DFT results

As measured, unstrained CsCl (Pm-3m) has a band gap of 8.2 eV. With GW (G0W0@PBE), we obtain for CsCl (Fm-3m) (on the lattice of RbCl) a calculated smallest direct gap of 7.469 eV.
Calculations on Ge, doped with 10^20.21 cm⁻³ Mg, grown at 450 °C with VASP (PBEsol with hybrid band edges) yield a supersaturation of 0.905 eV.
With r2SCAN meta-GGA, we obtain for Ag2GeS3 (Cmc21) a static permittivity of 10.3.
With DFT (PBEsol), we obtain for orthorhombic TaTiMo₂ (#35) a lowest optical phonon at the zone centre (negative if imaginary) of 90.39 cm⁻¹, an electron-phonon coupling constant λ of 0.878 and an electrons' mean free path at 300 K of 3.825 nm.
Calculations on tetragonal RbAuSnPo₃ (#103) with r²SCAN+rVV10 yield a net moment of 0.00 μB per atom.
Calculations on rhombohedral Cs₂TlAsO₃ (#160) (temperature: 300, carriers: holes, doping: 19) with AMSET in r²SCAN with spin-orbit coupling yield a mobility of holes at 300 K by AMSET of 17 cm²/(V s), a Seebeck coefficient with 10¹⁹ holes per cm³ at 300 K by AMSET of 196 μV/K and a peak power factor with holes at 300 K by AMSET of 3.1 μW/(cm K²).
With r2SCAN meta-GGA, we obtain for Sc2RuIr (Fm-3m) a density of 9.71 g/cm³, a cohesive energy of 6.26 eV/atom and a states at Fermi level of 0.46 per eV per atom.
Calculations on Mn3As2 (Ibam) with r²SCAN+rVV10 yield a density of 5.13 g/cm³, an energy above competing phases of 4 meV/atom and a cohesive energy of 3.71 eV/atom.
Calculations on beta-TeI with r²SCAN+rVV10 yield a hole mass in the heaviest direction of 4.73 mₑ, a holes' distance to the next band at their edge of 0.52 eV, an electrons' least distance to the next band, among the states near their edge of 0.08 eV, a holes' least distance to the next band, among the states near their edge of 0.23 eV and a mean mass of the heavier carrier of 0.71 mₑ.
With r2SCAN meta-GGA, we obtain for trigonal Li₄TiB₄ (#164) a density of 1.73 g/cm³, an energy above competing phases of 18 meV/atom, a cohesive energy of 4.44 eV/atom and a states at Fermi level of 0.22 per eV per atom.
Calculations on Cs4ZnP2 (R-3m) with DFT (PBE) yield a volume of 44.2 Å³ per atom.
With r²SCAN, of the electrons alone, at long wavelengths, we obtain for orthorhombic Rb₂PtP₂ (#63) a birefringence of 1.017 and a refractive index of 2.647.